Simulation summary

formula & symmetry & method & hyperbolic bandwidth [eV] & average interband ε₂ between 800 and 2500 nm \\
\hline
Mg₃PdIn₂ & Cmmm & r²SCAN & 0.00 & 54 \\
Pd₂Bi₃ & R3̄c & r2SCAN+rVV10 & 0.00 & 73 \\
Ni₂SnP & Pnma & r²SCAN & 0.00 & 35 \\
Sn₃Se₄ & R3̄m & r2SCAN+rVV10 & 0.00 & 17 \\